With r2SCAN, we obtain for tetragonal Ni6GeSb [#123] an absorption of a small sphere in water (400 to 700 nm) of 19 μm²/μm³ and an absorption of a small sphere in water (700 to 1350 nm) of 2.6 μm²/μm³. With r2SCAN+rVV10, we obtain for tetragonal CuAlSe2(110)/zinc-blende BeTe(110) a work of separation of 1.16 J/m², a shortest distance across of 2.21 Å and an interface dipole of 0.12 eV.